Within DFT-r2SCAN, monoclinic Pd2Cu2Ag2Au in C2/m is found to have a bulk elastic modulus of 145 GPa.
Within DFT-r2SCAN, Na2BeF4 in P21/c is found to have a bulk elastic modulus of 42 GPa.
rhombohedral Sr7Y6SF30 in R-3 was studied in DFT-r2SCAN, where its bulk elastic modulus equals 94 GPa.
Within DFT-HSE06, triclinic Cu2C3S3 in P-1 is found to have a bulk elastic modulus of 52 GPa.